Simulation summary

Calculations on LaMgCd2 (space group Fm-3m, cubic) with r2SCAN meta-GGA yield a total spin moment of 0.00 μB/formula unit. With r2SCAN meta-GGA, we obtain for Y2RuO6 (space group P2_12_12_1, orthorhombic) a total spin moment of 0.00 μB/formula unit.